Calculated properties

Crystal  Space group  Method  Result
GaAlSb₂  No. 160  MACE-MPA-0 (machine-learned potential)  unit-cell volume (hexagonal axes, 12 atoms) 358.4 Å³; volume per atom 29.86 Å³
CaAg2SnS4  I222  AM05  unit cell volume (Z = 2) 367.6 Å³
Sr₃VPO₈  No. 160  PET-OMAD-S (machine-learned potential)  unit-cell volume (hexagonal axes, 39 atoms) 516.2 Å³; volume per atom 13.24 Å³
KNa₂Au₃C₆  No. 12  LDA  cell volume V 440.8 Å³; number of formula units Z 2
SrTlO6I  P312  r2SCAN  volume of the unit cell 138.0 Å³; number of atoms in the cell 9
K₄AuIn₁₂Bi₁₀  No. 217  r2SCAN+rVV10  unit cell volume 1912 Å³; number of formula units Z 2
BaCuScS3  Cmcm  r2SCAN  volume of the unit cell 513.4 Å³; number of formula units Z 4
Pb₂MnO₃F  No. 129  PBE+U  conventional cell volume (Z = 2) 209.4 Å³